Calculated properties

With r2SCAN+rVV10 with HSE06 band edges, we obtain for a Mg monovacancy in MgCa2As2 [#36] (remark: further charges may be stable) a no. of unpaired e⁻ (charge -1) of 1 and a no. of unpaired e⁻ (charge -2) of 0.00.

With r2SCAN+rVV10 with HSE06 band edges, we obtain for Y on the Rb site in ScYRb2Te4 [#10] (reduced coordinates (0.5, 0.5, 0), position 1e) a no. of unpaired e⁻ (charge +2) of 0.00, a no. of unpaired e⁻ (charge +1) of 1 and a no. of unpaired e⁻ (charge 0) of 2.